| crystal | symmetry | case | theory | remark | result | experiment |
|---|---|---|---|---|---|---|
| Al2Ca | P63/mmc, hexagonal | - | r2SCAN | - | E_f -0.33 eV per atom | Al2Ca (Fd-3m): formation enthalpy -100 kJ/mol |
| Mo2O11P2 | Pnma, orthorhombic | substitutional Sb impurity at the Mo site, 4c site at fractional coordinates (-0.0, 0.25, 0.22), growth optimized for forming this defect | r2SCAN with HSE06 band edges | - | formation energy (charge +2, Fermi level at VBM) 0.38 eV; formation energy (charge +1, Fermi level at VBM) 1.41 eV; formation energy (charge 0, Fermi level at VBM) 3.17 eV; formation energy (charge -1, Fermi level at VBM) 5.94 eV | - |
| Nb2Se3 | P3m1, trigonal | - | r2SCAN+rVV10 | - | resistivity–mean free path product along the worst axis 161 ×10⁻¹⁶ Ω m²; current spin polarisation P 11 % | - |
| Bi2ZnSr6 | P-62m, hexagonal | - | r2SCAN+rVV10 | - | elastic modulus c11 45.7 GPa; elastic modulus c12 19.5 GPa; elastic modulus c13 17.0 GPa; elastic modulus c33 39.6 GPa; elastic modulus c44 22.0 GPa | - |
| Ni7Mn | Fm-3m, cubic | - | r2SCAN, with independent particles | - | film k at 365 nm 3.05; refractive index n of the film at 365 nm 1.80 | - |
| Pd2As2O7 | C2/m, monoclinic | - | r2SCAN shifted to the HSE06 gap | - | calculated excess of the optical onset over the energy gap 0.29 eV; optical absorption edge at 10 μm⁻¹ (direct transitions only) 3.14 eV; direct absorption coefficient at 589 nm 0.00 per μm; maximum theoretical PV efficiency for a 0.5-micrometer-thick absorber (direct absorption only) 5.7 % | - |
| InSiP3 | Pnma, orthorhombic | Si vacancy, at the defect's most favorable μ limit | r2SCAN with HSE06 band edges | further charges may be stable | formation energy (charge 0, Fermi level at VBM) 1.33 eV; formation energy (charge -2, Fermi level at VBM) 2.79 eV | - |
| Pt3Ni2 | P-1, triclinic | - | r2SCAN | - | atomic volume 13.7 Å³ per atom | - |
| AlCoFeV | F-43m, cubic | - | LDA | - | E_f -0.47 eV per atom | - |
| TaCu2RbTe4 | Ama2, orthorhombic | - | r2SCAN+rVV10 and r2SCAN | - | elastic modulus c44 14.4 GPa; elastic modulus c55 13.7 GPa; elastic modulus c66 1.7 GPa | - |
| InAl3As2Sb2 | P3m1 | (11-20) surface, 4.2 Å film | MS-B86bl | - | surface electron affinity χ 3.56 eV | - |
| Y2GeO5 | C2/c | - | r2SCAN shifted to the HSE06 gap | - | optical absorption edge at 1 μm⁻¹ (direct transitions only) 6.13 eV; calculated excess of the optical onset over the energy gap 0.27 eV; optical absorption edge at 10 μm⁻¹ (direct transitions only) 6.86 eV; direct absorption coefficient at 589 nm 0.00 per μm; maximum theoretical PV efficiency for a 0.5-micrometer-thick absorber (direct absorption only) 0.0 % | - |
| Ti2WPd | P4/mmm | - | PBEsol | - | density of states N(E) averaged over approximately EF ± 0.2 eV 0.701 states/eV per atom; average band velocity magnitude at EF 3.610 10⁵ m/s; G_Hill 69.52 GPa; Hill-averaged Young's modulus 185.7 GPa; elastic stiffness c11 282.3 GPa; elastic stiffness c12 160.6 GPa | - |
| Co3Mn4Cr | P4/mmm, tetragonal | - | r2SCAN | - | atomic volume 12.0 Å³ per atom | - |
| Ba2GeSe4 | P21/m, monoclinic | - | r2SCAN-L | - | calculated band gap Eg 1.68 eV | - |
| AlSc2Si | Amm2, orthorhombic | - | r2SCAN | - | reflectivity at 450 nm 46 %; reflectivity at 550 nm 45 %; reflectivity at 633 nm 49 %; reflectivity at 650 nm 50 % | - |